Calculated properties

Calculations on tetragonal Mn₂Ir (P4/mmm) with r²SCAN yield a unit cell volume of 166.9 Å³ and a number of formula units Z of 4.
Calculations on rhombohedral ZnGeO₃ (R3m) with r2SCAN+D3(BJ) yield a unit cell volume (hexagonal axes, Z = 3) of 170.8 Å³.
With PET-OMAD-S (machine-learned potential), we obtain for tetragonal Ba₂Ag₄CuGe₃ (P-4m2) a unit cell volume (10 atoms) of 218.6 Å³ and a volume per atom of 21.86 Å³.
With MACE-MPA-0 (machine-learned potential), we obtain for tetragonal Zr₂TiSiO₈ (I-4m2) a unit cell volume of 289.7 Å³ and a number of formula units Z of 2.
Calculations on Mg3CuO4 (Pm-3m) with r²SCAN yield a unit cell volume of 73.69 Å³ and a number of atoms in the cell of 8.
With r²SCAN, we obtain for BaCrHO2 (Ama2) a unit cell volume of 512.8 Å³ and a number of atoms in the cell of 40.
Calculations on hexagonal TaWMoP₃ (P-6) with GGA-PBEsol yield a unit cell volume of 87.65 Å³ and a number of atoms in the cell of 6.
With PET-OMAD-S+D3(BJ) (machine-learned potential), we obtain for cubic Cd₄SeS₃ (P-43m) a unit cell volume of 198.4 Å³, a number of atoms in the cell of 8 and a volume per atom of 24.81 Å³.
Calculations on tetragonal SrAg₆Sn₂ (P4/mmm) with r²SCAN yield a unit cell volume (9 atoms) of 198.6 Å³.
With HSE, we obtain for orthorhombic CaMg₂Se₃ (Immm) a unit cell volume (12 atoms) of 268.0 Å³ and a volume per atom of 22.33 Å³.
With GGA-PBE, we obtain for cubic KInSn (F-43m) a unit cell volume of 425.0 Å³, a number of formula units Z of 4 and a volume per atom of 35.42 Å³.
Calculations on tetragonal BaZn₂Bi₂ (I4/mmm) with GGA-PBEsol yield a unit cell volume (10 atoms) of 273.6 Å³ and a volume per atom of 27.36 Å³.
With GFN1-xTB (tight binding), we obtain for orthorhombic Ga₂PAs (Pmn2₁) a unit cell volume of 185.6 Å³, a number of formula units Z of 2 and a volume per atom of 23.20 Å³.
Calculations on cubic CsPb (Pm-3m) with GGA-PBE yield a unit cell volume of 100.7 Å³ and a number of atoms in the cell of 2.
With MACE-MPA-0+D3(BJ) (machine-learned potential), we obtain for tetragonal LuNbO₄ (P-4m2) a unit cell volume of 66.36 Å³ and a number of formula units Z of 1.
Calculations on tetragonal GaPdMn₂N (P4/mmm) with rSCAN (remark: not the ground state; doubtful: it relaxed to a cell whose proportions differ from the given one's by over 8%) yield a unit cell volume (5 atoms) of 66.09 Å³.